compound & functional & remark & result \\
\hline
F-43m AlAs(110)/I-42d CuInS2(110) junction & r2SCAN+rVV10 & - & band offset VBM(AlAs) − VBM(CuInS2) -0.19 eV \\
I-42d CuAlSe2(110)/P-4m2 AlInP2(100) [zincblende (110)] junction & r2SCAN+rVV10 with HSE06 band edges & not checked against measurements & band offset VBM(CuAlSe2) − VBM(AlInP2) -0.11 eV; band offset CBM(CuAlSe2) − CBM(AlInP2) 0.01 eV \\
P63/m Ca5P3O12F(11-20) on Pmc21 InGaN2(110) [wurtzite (10-10)] & r2SCAN+rVV10 with HSE06 band edges & - & band offset VBM(Ca5P3O12F) − VBM(InGaN2) -1.84 eV; band offset CBM(Ca5P3O12F) − CBM(InGaN2) 4.11 eV \\
R3m BaTiO3(11-20)/Pnma SrTa2O6(100) junction & r2SCAN+rVV10 with HSE06 band edges & - & band offset VBM(BaTiO3) − VBM(SrTa2O6) 0.39 eV; band offset CBM(BaTiO3) − CBM(SrTa2O6) -0.74 eV \\
Pnma Sn2S3(001) on R3m InGaZnO4(11-20) & r2SCAN+rVV10 with HSE06 band edges & - & band offset VBM(Sn2S3) − VBM(InGaZnO4) 1.85 eV; band offset CBM(Sn2S3) − CBM(InGaZnO4) 0.0889 eV \\
R-3c Fe2O3(01-12)/Fm-3m ZrO2(110) junction & r2SCAN+rVV10 with HSE06 band edges & - & band offset VBM(Fe2O3) − VBM(ZrO2) 0.55 eV; band offset CBM(Fe2O3) − CBM(ZrO2) -1.00 eV \\
I-42d ZnSiAs2(110)/Fm-3m KBr(100) junction & r2SCAN+rVV10 with HSE06 band edges & - & band offset VBM(ZnSiAs2) − VBM(KBr) 2.29 eV; band offset CBM(ZnSiAs2) − CBM(KBr) -1.53 eV \\
F-43m GaN(110)/Fdd2 Ba3P4(100) junction & r2SCAN+rVV10 with HSE06 band edges & - & band offset VBM(GaN) − VBM(Ba3P4) -1.62 eV; band offset CBM(GaN) − CBM(Ba3P4) 0.32 eV \\
Pnma CaZrO3(010) on Pca21 Bi2MoO6(110) & r2SCAN+rVV10 with HSE06 band edges & - & band offset VBM(CaZrO3) − VBM(Bi2MoO6) -0.126 eV; band offset CBM(CaZrO3) − CBM(Bi2MoO6) 2.46 eV \\
P-3m1 Nd2O2Se(0001) on C2/c ZnSiO3(110) & r2SCAN+rVV10 with HSE06 band edges & 4f levels left out & band offset VBM(Nd2O2Se) − VBM(ZnSiO3) 2.50 eV; band offset CBM(Nd2O2Se) − CBM(ZnSiO3) -0.0690 eV \\
P-3m1 Nd2O3(01-11)/Fd-3m Si(111) junction, lattice match 2 & r2SCAN+rVV10 with HSE06 band edges & 4f levels left out & band offset VBM(Nd2O3) − VBM(Si) -3.07 eV; band offset CBM(Nd2O3) − CBM(Si) 1.08 eV \\
C2/m Ga2O3(100)/Fm-3m GeTe(100) junction & r2SCAN+rVV10 with HSE06 band edges & - & band offset VBM(Ga2O3) − VBM(GeTe) -3.20 eV; band offset CBM(Ga2O3) − CBM(GeTe) 0.69 eV \\
F-43m GaN(110) on P42/mnm SnO2(110) & r2SCAN+rVV10 with HSE06 band edges & - & band offset VBM(GaN) − VBM(SnO2) 2.21 eV; band offset CBM(GaN) − CBM(SnO2) 2.36 eV \\
R-3m SnSb2Te4(0001) on Cm ScAl3N4(010) [wurtzite (11-20)] & r2SCAN+rVV10 with HSE06 band edges & - & band offset VBM(SnSb2Te4) − VBM(ScAl3N4) 1.32 eV; band offset CBM(SnSb2Te4) − CBM(ScAl3N4) -3.50 eV \\
P-3m1 CaMg2N2(0001)/Pbcn MgTe2O5(010) junction & r2SCAN+rVV10 with HSE06 band edges & - & band offset VBM(CaMg2N2) − VBM(MgTe2O5) 2.08 eV; band offset CBM(CaMg2N2) − CBM(MgTe2O5) 2.12 eV \\
I-42d SiO2(110)/I4/mmm Sr2TiO4(110) junction & r2SCAN+rVV10 with HSE06 band edges & - & band offset VBM(SiO2) − VBM(Sr2TiO4) -2.18 eV; band offset CBM(SiO2) − CBM(Sr2TiO4) 2.11 eV \\